Simulation summary

r²SCAN, harmonic, at constant volume predicts that Ba7Ca8SnO16 [Pmn21] has a r2SCAN harmonic phonon heat capacity at 298 K of 701 J/(mol K).
DFT (r2SCAN) predicts that Ba₂Cu₁₅Zn₂ [No. 166] has a distance to the convex hull of 71 meV atom⁻¹, a cohesive energy of 3.43 eV per atom, a D(EF) of 0.34 per eV per atom, a γ_band of 15.0 mJ/(mol K²) and a ρ of 7.94 g/cc.